r2SCAN with HSE06's shift predicts that amorphous (In$_2$O$_3$)$_{0.449}$(GeO$_2$)$_{0.261}$(SnO$_2$)$_{0.188}$(ZnO)$_{0.101}$ (remark: a learned potential made the glass) has a refractive index at 633 nm of 2.053.
r2SCAN with HSE06's shift predicts that amorphous (Ga$_2$O$_3$)$_{0.519}$(Al$_2$O$_3$)$_{0.333}$(SnO$_2$)$_{0.148}$ (remark: a learned potential made the glass) has a refractive index at 633 nm of 1.823.
r2SCAN with HSE06's shift predicts that amorphous In54Sn37Ga9 oxide (remark: a learned potential made the glass) has a refractive index at 633 nm of 2.087.
r2SCAN with HSE06's shift predicts that amorphous (ZnO)$_{0.472}$(MgO)$_{0.287}$(HfO$_2$)$_{0.215}$(In$_2$O$_3$)$_{0.026}$ (remark: a learned potential made the glass) has a refractive index at 633 nm of 1.940.
r2SCAN with HSE06's shift predicts that amorphous (In$_2$O$_3$)$_{0.471}$(SnO$_2$)$_{0.456}$(ZnO)$_{0.074}$ (remark: a learned potential made the glass) has a refractive index at 633 nm of 2.122.
r2SCAN with HSE06's shift gives amorphous (In$_2$O$_3$)$_{0.389}$(GeO$_2$)$_{0.319}$(SiO$_2$)$_{0.292}$ (remark: a learned potential made the glass) a refractive index at 633 nm of 1.885.
r2SCAN with HSE06's shift gives amorphous (In$_2$O$_3$)$_{0.562}$(ZnO)$_{0.25}$(SnO$_2$)$_{0.188}$ (remark: a learned potential made the glass) a refractive index at 633 nm of 2.146.
r2SCAN with HSE06's shift predicts that amorphous (ZnO)$_{0.667}$(Ga$_2$O$_3$)$_{0.22}$(In$_2$O$_3$)$_{0.113}$ (remark: a learned potential made the glass) has a refractive index at 633 nm of 2.007.